Calculated properties

Compound & Space group & Method & Spectral position of the reflectivity minimum [nm] & Reflectance R(λ_dip) [%] \\
\hline
CuRhSrSb2 & P4/nmm, tetragonal & r2SCAN meta-GGA & 510 & 25 \\
InZn2La3 & P4/mmm, tetragonal & r2SCAN meta-GGA & 640 & 57 \\
Au2ZrMg & Fm-3m, cubic & r2SCAN meta-GGA & 410 & 34 \\
ScNb3In2C2 & P3m1 & r2SCAN meta-GGA & 480 & 48 \\
Ca4AgAuN & Cmcm & r2SCAN meta-GGA & 440 & 21 \\
YbNiAl2 & Cmcm & r2SCAN meta-GGA & 540 & 50 \\
Ca2Zn4In3Ga & P-4m2 & r2SCAN meta-GGA & 460 & 55 \\
SnPdMg & P-62m, hexagonal & r2SCAN meta-GGA & 670 & 54 \\
Zn3AgSr2Ge4 & P-4m2, tetragonal & r2SCAN meta-GGA & 580 & 44 \\
Zn13Na & Fm-3c, cubic & r2SCAN meta-GGA & 580 & 70 \\
Al3Cu2Ca2 & C2/m, monoclinic & r2SCAN meta-GGA & 500 & 53 \\
In4Ca5Ge & P4/mmm, tetragonal & r2SCAN meta-GGA & 480 & 50 \\
ZnAu4Mg2Ca & R-3m, rhombohedral & r2SCAN meta-GGA & 540 & 66 \\
AgCuZrMg & F-43m, cubic & r2SCAN meta-GGA & 650 & 46 \\
Sc2RhIr & P4/mmm & r2SCAN meta-GGA & 410 & 27 \\
TiFe3Rh4 & P4/mmm & r2SCAN meta-GGA & 390 & 59 \\